We ran r2SCAN+U on SrNiO3 (Pm-3m) and found that its unit-cell volume is 56.25 Å³, its number of atoms in the cell is 5 and its volume per atom is 11.25 Å³.
When IrAgS4 (P2/m) is calculated with r2SCAN+D3(BJ)-ATM+SOC, the unit-cell volume (Z = 1) is 111.3 Å³.
When SrSn2O3 (P2_1/c) is calculated with r2SCAN+rVV10, the unit-cell volume (24 atoms) is 474.7 Å³ and the volume per atom is 19.78 Å³.
We ran r²SCAN on cubic spinel Zn2GeO4 and found that its unit-cell volume (56 atoms) is 577.9 Å³.